Calculated properties

At the r²SCAN level, Mg$_{2}$Rh$_{3}$V [P4/mmm] shows a reflectance (λ = 450 nm) of 54 %, a reflectance (λ = 550 nm) of 55 %, a reflectance (λ = 633 nm) of 58 % and a reflectance (λ = 650 nm) of 58 %.

At the r²SCAN level, GeNiPd [P4/nmm] shows a reflectance (λ = 450 nm) of 49 %, a reflectance (λ = 550 nm) of 52 %, a reflectance (λ = 633 nm) of 54 % and a reflectance (λ = 650 nm) of 55 %.

According to r²SCAN, N$_{4}$Sc$_{4}$Zr [I4/m] has a reflectance (λ = 450 nm) of 19 %, a reflectance (λ = 550 nm) of 27 %, a reflectance (λ = 633 nm) of 43 % and a reflectance (λ = 650 nm) of 44 %.

According to r²SCAN, BaCu6Sn2 [P4/mmm] has a reflectance (λ = 450 nm) of 54 %, a reflectance (λ = 550 nm) of 64 %, a reflectance (λ = 633 nm) of 65 % and a reflectance (λ = 650 nm) of 64 %.

According to r²SCAN, AgPd$_{6}$Sb [P4/mmm] has a reflectance (λ = 450 nm) of 57 %, a reflectance (λ = 550 nm) of 60 %, a reflectance (λ = 633 nm) of 65 % and a reflectance (λ = 650 nm) of 64 %.

At the r²SCAN level, Au5Sn7 [C2/m] shows a reflectance (λ = 450 nm) of 79 %, a reflectance (λ = 550 nm) of 79 %, a reflectance (λ = 633 nm) of 80 % and a reflectance (λ = 650 nm) of 81 %.

At the r²SCAN level, As$_{3}$La$_{2}$Pd$_{4}$Te [P$\bar{4}$m2] shows a reflectance (λ = 450 nm) of 46 %, a reflectance (λ = 550 nm) of 43 %, a reflectance (λ = 633 nm) of 47 % and a reflectance (λ = 650 nm) of 47 %.

At the r²SCAN level, Ga$_{4}$Sc$_{2}$Y [Immm] shows a reflectance (λ = 450 nm) of 40 %, a reflectance (λ = 550 nm) of 45 %, a reflectance (λ = 633 nm) of 53 % and a reflectance (λ = 650 nm) of 54 %.

According to r²SCAN, Tb3AlC [Pm-3m] has a reflectance (λ = 450 nm) of 58 %, a reflectance (λ = 550 nm) of 48 %, a reflectance (λ = 633 nm) of 47 % and a reflectance (λ = 650 nm) of 46 %.

According to r²SCAN, Ag$_{4}$Ca$_{3}$Zn$_{2}$ [C2/m] has a reflectance (λ = 450 nm) of 74 %, a reflectance (λ = 550 nm) of 75 %, a reflectance (λ = 633 nm) of 70 % and a reflectance (λ = 650 nm) of 70 %.

At the r²SCAN level, Sc2PdPt [Fm-3m] shows a reflectance (λ = 450 nm) of 19 %, a reflectance (λ = 550 nm) of 45 %, a reflectance (λ = 633 nm) of 60 % and a reflectance (λ = 650 nm) of 63 %.

According to r²SCAN, CuTa$_{2}$Te$_{4}$ [Pm] has a reflectance (λ = 450 nm) of 37 %, a reflectance (λ = 550 nm) of 35 %, a reflectance (λ = 633 nm) of 32 % and a reflectance (λ = 650 nm) of 31 %.

At the r²SCAN level, Al$_{6}$AuLa [P4/mmm] shows a reflectance (λ = 450 nm) of 58 %, a reflectance (λ = 550 nm) of 56 %, a reflectance (λ = 633 nm) of 55 % and a reflectance (λ = 650 nm) of 55 %.

At the r²SCAN level, Y4Mg3In [R-3m] shows a reflectance (λ = 450 nm) of 53 %, a reflectance (λ = 550 nm) of 53 %, a reflectance (λ = 633 nm) of 51 % and a reflectance (λ = 650 nm) of 51 %.

According to r²SCAN, GeMgRh$_{2}$ [P4/mmm] has a reflectance (λ = 450 nm) of 52 %, a reflectance (λ = 550 nm) of 49 %, a reflectance (λ = 633 nm) of 48 % and a reflectance (λ = 650 nm) of 48 %.

At the r²SCAN level, AuCa$_{4}$In [C2/c] shows a reflectance (λ = 450 nm) of 58 %, a reflectance (λ = 550 nm) of 66 %, a reflectance (λ = 633 nm) of 69 % and a reflectance (λ = 650 nm) of 69 %.

According to r²SCAN, CMoTa [C2/m] has a reflectance (λ = 450 nm) of 49 %, a reflectance (λ = 550 nm) of 52 %, a reflectance (λ = 633 nm) of 54 % and a reflectance (λ = 650 nm) of 55 %.

At the r²SCAN level, La$_{3}$Pd [Pnma] shows a reflectance (λ = 450 nm) of 56 %, a reflectance (λ = 550 nm) of 66 %, a reflectance (λ = 633 nm) of 69 % and a reflectance (λ = 650 nm) of 69 %.

According to r²SCAN, LiSr2AlSi2 [Ibam] has a reflectance (λ = 450 nm) of 51 %, a reflectance (λ = 550 nm) of 45 %, a reflectance (λ = 633 nm) of 44 % and a reflectance (λ = 650 nm) of 44 %.

According to r²SCAN, Ba$_{2}$Cu$_{3}$O$_{7}$Sm [Pmmm] has a reflectance (λ = 450 nm) of 20 %, a reflectance (λ = 550 nm) of 19 %, a reflectance (λ = 633 nm) of 22 % and a reflectance (λ = 650 nm) of 24 %.

At the r2SCAN+rVV10 level, 1T-Se$_{2}$Ti [P$\bar{3}$m1] shows a reflectance (λ = 450 nm) of 30 %, a reflectance (λ = 550 nm) of 34 %, a reflectance (λ = 633 nm) of 50 % and a reflectance (λ = 650 nm) of 51 %.

According to r²SCAN, IrRh$_{2}$Zn$_{5}$ [I4/mmm] has a reflectance (λ = 450 nm) of 54 %, a reflectance (λ = 550 nm) of 59 %, a reflectance (λ = 633 nm) of 58 % and a reflectance (λ = 650 nm) of 58 %.

At the r²SCAN level, AlBaSr [I4mm] shows a reflectance (λ = 450 nm) of 41 %, a reflectance (λ = 550 nm) of 52 %, a reflectance (λ = 633 nm) of 57 % and a reflectance (λ = 650 nm) of 57 %.

According to r²SCAN, Ge$_{2}$Pd$_{7}$Sc [I4/mmm] has a reflectance (λ = 450 nm) of 57 %, a reflectance (λ = 550 nm) of 58 %, a reflectance (λ = 633 nm) of 56 % and a reflectance (λ = 650 nm) of 56 %.

According to r²SCAN, NiAuZn6 [P4/mmm] has a reflectance (λ = 450 nm) of 64 %, a reflectance (λ = 550 nm) of 68 %, a reflectance (λ = 633 nm) of 68 % and a reflectance (λ = 650 nm) of 69 %.

According to r²SCAN, CuIrZr$_{2}$ [P2$_{1}$/m] has a reflectance (λ = 450 nm) of 47 %, a reflectance (λ = 550 nm) of 50 %, a reflectance (λ = 633 nm) of 54 % and a reflectance (λ = 650 nm) of 54 %.

At the r²SCAN level, Ba3Ag4Sn4 [Immm] shows a reflectance (λ = 450 nm) of 41 %, a reflectance (λ = 550 nm) of 39 %, a reflectance (λ = 633 nm) of 48 % and a reflectance (λ = 650 nm) of 48 %.

At the r²SCAN level, Ga$_{3}$IrRu$_{2}$ [P4/mmm] shows a reflectance (λ = 450 nm) of 42 %, a reflectance (λ = 550 nm) of 38 %, a reflectance (λ = 633 nm) of 35 % and a reflectance (λ = 650 nm) of 35 %.

According to r²SCAN, Hf2Pd4ZnAl [P-3m1] has a reflectance (λ = 450 nm) of 43 %, a reflectance (λ = 550 nm) of 33 %, a reflectance (λ = 633 nm) of 42 % and a reflectance (λ = 650 nm) of 46 %.

At the r²SCAN level, AgLa$_{4}$MgZn$_{2}$ [R$\bar{3}$m] shows a reflectance (λ = 450 nm) of 58 %, a reflectance (λ = 550 nm) of 59 %, a reflectance (λ = 633 nm) of 59 % and a reflectance (λ = 650 nm) of 59 %.

According to r²SCAN, Mg4PdIn3 [P4/mmm] has a reflectance (λ = 450 nm) of 76 %, a reflectance (λ = 550 nm) of 82 %, a reflectance (λ = 633 nm) of 81 % and a reflectance (λ = 650 nm) of 83 %.

According to r²SCAN, Al$_{3}$Dy [Pm$\bar{3}$m] has a reflectance (λ = 450 nm) of 64 %, a reflectance (λ = 550 nm) of 60 %, a reflectance (λ = 633 nm) of 60 % and a reflectance (λ = 650 nm) of 59 %.